DFT results

CmNi2Pt3 in P6/mmm, no. 191
functional: r²SCAN
permittivity at 633 nm (ε1): -8.4
permittivity at 633 nm (ε2): 20